Q: What does SevenNet-0 (machine-learned potential) give for AlFeO3 [Amm2] (remark: not the ground state)?
A: The unit cell volume is 111.0 Å³ and the number of atoms in the cell is 10.

Task: estimate the Tersoff (force field) result for 3C-SiC.
Answer: unit cell volume 78.38 Å³ and number of atoms in the cell 8

Q: What does r2SCAN+rVV10 give for C10H13NO3 [P-1]?
A: The unit cell volume (Z = 2) is 461.7 Å³.

Task: estimate the r²SCAN result for Li4NBr [R-3m].
Answer: unit cell volume (hexagonal axes, Z = 3) 247.7 Å³ and volume per atom 13.76 Å³

Q: What does PET-MAD-S 1.6 (machine-learned potential) give for ZrMoCN [P-3m1]?
A: The unit cell volume (Z = 2) is 94.02 Å³ and the volume per atom is 11.75 Å³.

Q: What does r2SCAN+D3(BJ) give for ScSbSe3 [P2_1/m]?
A: The unit cell volume is 262.0 Å³ and the number of formula units Z is 2.

Task: estimate the r²SCAN result for Cr4GeS8 [F-43m].
Answer: unit cell volume 960.4 Å³, number of formula units Z 4 and volume per atom 18.47 Å³

Q: What does r2SCAN+rVV10 give for ScPdSn [F-43m]?
A: The unit cell volume is 255.8 Å³ and the number of formula units Z is 4.

Task: estimate the LDA result for FeSe [P4/nmm] (remark: doubtful).
Answer: unit cell volume (4 atoms) 68.09 Å³

Q: What does PET-OMAD-S (machine-learned potential) give for Ag2GaBSe4 [I-4]?
A: The unit cell volume is 342.5 Å³, the number of formula units Z is 2 and the volume per atom is 21.40 Å³.

Q: What does r²SCAN give for rock-salt InSe?
A: The unit cell volume (Z = 4) is 201.4 Å³.

Task: estimate the GGA-PBE result for ordered Zr0.5Ti0.5Si [Cmmm].
Answer: unit cell volume 131.1 Å³ and number of atoms in the cell 8

Task: estimate the PET-OMat-S (machine-learned potential) result for ZrSiC2 [P6_3mc].
Answer: unit cell volume (Z = 2) 108.8 Å³

Q: What does PET-OMat-S (machine-learned potential) give for Ca4ZnO5 [I4/mmm]?
A: The unit cell volume is 269.1 Å³ and the number of atoms in the cell is 20.

Task: estimate the SevenNet-l3i5 (machine-learned potential) result for LaPdAg2 [R3m].
Answer: unit cell volume (hexagonal axes, Z = 3) 271.8 Å³

Q: What does GGA-PBEsol give for InAlB2As4 [Pmm2]?
A: The unit cell volume (8 atoms) is 151.5 Å³.

Task: estimate the GGA-PBEsol result for Rb2CdCl4 [I4/mmm].
Answer: unit cell volume (Z = 2) 429.2 Å³ and volume per atom 30.66 Å³

Q: What does GGA-PBEsol give for Mg3ZnSi2O8 [P-3m1]?
A: The unit cell volume (14 atoms) is 146.3 Å³.

Task: estimate the r²SCAN result for Cu2Pt [Cmcm].
Answer: unit cell volume 154.8 Å³ and number of formula units Z 4

Task: estimate the r²SCAN result for MgB2S4O16 [C2/c].
Answer: unit cell volume (92 atoms) 1088 Å³

Task: estimate the r²SCAN result for Pt3Ge [P63/mmc].
Answer: unit cell volume 122.0 Å³ and number of formula units Z 2

Task: estimate the r²SCAN result for MnCu3 [P6_3/mmc].
Answer: unit cell volume (8 atoms) 98.72 Å³

Q: What does r²SCAN give for Ca2Au4Ga3Sb [P-4m2]?
A: The unit cell volume is 214.6 Å³, the number of atoms in the cell is 10 and the volume per atom is 21.46 Å³.

Task: estimate the GGA-PBEsol result for Mo2IrCo5 [Amm2].
Answer: unit cell volume 187.8 Å³, number of formula units Z 2 and volume per atom 11.74 Å³

Task: estimate the r²SCAN result for YIrSn [Pnma].
Answer: unit cell volume 254.5 Å³ and number of formula units Z 4

Task: estimate the LDA result for RhIr [P-3m1].
Answer: unit cell volume (4 atoms) 54.45 Å³ and volume per atom 13.61 Å³

Q: What does r²SCAN give for gray tin (Sn)?
A: The unit cell volume (8 atoms) is 283.1 Å³.

Task: estimate the PET-OMat-S (machine-learned potential) result for NaLi2WO4 [I-42m].
Answer: unit cell volume 198.9 Å³ and number of atoms in the cell 16

Q: What does PBE+D3(BJ) give for α-SnO?
A: The unit cell volume is 70.04 Å³ and the number of atoms in the cell is 4.

Task: estimate the revTPSS result for natrotantite (Na2Ta4O11).
Answer: unit cell volume (hexagonal axes) 1238 Å³ and number of formula units Z 6

Q: What does r2SCAN+rVV10 give for Ta3Ni2Te4 [P2/m]?
A: The unit cell volume (Z = 1) is 198.9 Å³.

Q: What does SevenNet-0 (machine-learned potential) give for La2Pd4GeSb3 [P-4m2]?
A: The unit cell volume (10 atoms) is 224.2 Å³.